When orthorhombic Al5P3Sb2 (space group Imm2) is calculated with r2SCAN meta-GGA, the lowest optical phonon at the zone centre (negative if imaginary) is 63.94 cm⁻¹, the mean lattice thermal conductivity at 300 K is 26.47 W/(m K) and the mean lattice thermal conductivity at 300 K with a single isotope of each element is 26.81 W/(m K). We ran DFT-LDA on cubic GaCoOsZr (space group F-43m) and found that its formation energy is -0.37 eV/atom. We ran r2SCAN meta-GGA on tetragonal PtPd9Cr2 (space group P4/mmm) and found that its calculated band gap is 0.00 eV. When a largely disordered Al3Sr/amorphous zirconia gate stack, with 2 O/nm² at the interface is calculated with r²SCAN with HSE06 band edges (remark: a learned potential made the glass; doubtful), the hole barrier is 4.395 eV. We ran r²SCAN with HSE06 band edges on NiGe on BAs(001) (remark: this method failed a lab check: a barrier's change between two contacts on one III–V crystal; this method failed a lab check: a barrier's change between two nitrides or other such compounds on Si or Ge) and found that its electron barrier is 1.41 eV and its hole barrier is 0.35 eV. When hexagonal PdZr3Sc3Te2 (space group P-62m) is calculated with r2SCAN meta-GGA, the formation energy is -0.74 eV/atom. When tetragonal ZrLaSb (space group P4/nmm) is calculated with r²SCAN+rVV10, the states at the Fermi level is 0.54 per eV per atom. We ran self-consistent phonons (a learned potential corrected by r²SCAN, on DFT's structure as the potential relaxed it when warm) on cubic SnOs (space group P2_13) (temperature: 300) and found that its lowest static frequency in the superlattice at 300 K by SCPH in a potential corrected to r2SCAN is 42 cm⁻¹, its static frequency of the softest mode that doubles the cell at 300 K by SCPH in a potential corrected to r2SCAN is 61 cm⁻¹, its static frequency of the lowest optical mode at Γ at 300 K by SCPH in a potential corrected to r2SCAN is 72 cm⁻¹, its static frequency of the lowest optical mode at Γ, if it's polar, at 300 K by SCPH in a potential corrected to r2SCAN is 72 cm⁻¹, its anharmonicity σ, with zero-point motion, at 300 K by SCPH in a potential corrected to r2SCAN is 0.19 and its volume at 300 K by SCPH in a potential corrected to r2SCAN is 17.53 Å³ per atom.